Calculated properties

Formula, Case, Method, Surface energy [J/m²]
CuAu-type MgIn(100) surface, "terminated by a half layer of In, with Mg beneath", r2SCAN meta-GGA, 0.63